Simulation summary

We ran r2SCAN+rVV10 on Sr5Bi3O (space group I4/mcm) and found that its Bi 6s PDOS per atom integrated over occupied states is 1.8, its occupied Bi 6s band center relative to the valence band maximum is -10.18 eV, its Bi 6p PDOS per atom integrated over occupied states is 4.7, its occupied Bi 6p band center relative to the valence band maximum is -1.61 eV, its O 2p PDOS per atom integrated over occupied states is 5.4 and its occupied O 2p band center relative to the valence band maximum is -3.51 eV.
When monoclinic barium silver fluoride (Ba₅Ag₂F₁₂) (space group C2/m) is calculated with r2SCAN shifted to the HSE06 gap, the photon energy at which the direct absorption coefficient reaches 1 μm⁻¹ is 5.16 eV, the computed absorption onset energy minus bandgap is 0.54 eV, the photon energy at which the direct absorption coefficient reaches 10 μm⁻¹ is 7.23 eV, the 589 nm absorption coefficient due to k-conserving transitions is 0.00 per μm and the ideal solar cell efficiency η (thickness L = 0.5 μm, direct absorption) is 0.0 %.
When monoclinic Ca₃Ge₂P₄ (space group P2₁/c) is calculated with r2SCAN with HSE06 band edges, the p-type pinning energy E_pin(p) − E_VBM is -0.26 eV and the n-type pinning energy below the conduction band minimum is -0.27 eV.
When rhombohedral lithium silver aluminum fluoride (Li₂AgAlF₆) (space group R3) is calculated with r²SCAN, the E above hull is 46 meV per atom, the energy of cohesion is 4.52 eV atom⁻¹ and the mass density is 3.96 g/cm^3.